DFT results

| Compound | Symmetry | Method | Remark | Result | observed |
|---|---|---|---|---|---|
| triclinic C$_{34}$H$_{22}$N$_4$O$_8$ | P$\bar{1}$, #2 | r²SCAN+rVV10 | - | E above hull 205 meV atom⁻¹; cohesive energy (E$_{coh}$) 5.46 eV per atom; volumetric mass density 1.64 g/cm³ | - |
| orthorhombic NpZnRbS$_3$ | Cmcm, #63 | r²SCAN+rVV10 | - | E above hull 17 meV atom⁻¹; cohesive energy (E$_{coh}$) 4.37 eV per atom; volumetric mass density 5.07 g/cm³; ΔH$_f$ (incl. SOC) -1.555 eV per atom | - |
| monoclinic ScTbRb$_2$Te$_4$ | P2/m, #10 | r²SCAN+rVV10 | 4f levels left out | E above hull 8 meV atom⁻¹; volumetric mass density 5.21 g/cm³ | - |
| monoclinic manganese(II) niobate (MnNb$_2$O$_6$) | C2/m, #12 | r²SCAN+U | - | E above hull 44 meV atom⁻¹; volumetric mass density 4.88 g/cm³ | MnNb2O6 (manganocolumbite, Pbcn): density = 5.28 g/cm³ |